tetragonal VHfO4 (I41md) was studied in r²SCAN, where its total spin moment per formula unit equals 1.00 μB. Within r²SCAN, orthorhombic Cu3ZnO4 (Pmm2) (remark: another spin order may be lower) is found to have a magnetic moment of 2.35 μB/formula unit. Within r²SCAN, orthorhombic CuCoMnGe2 (Pmma) is found to have a net moment per formula unit of 0.00 μB. ilmenite-type cobalt metatitanate was studied in PBEsol+U (remark: other calculations of this phase find no net moment), where its magnetic moment per formula unit equals 3.0 μB.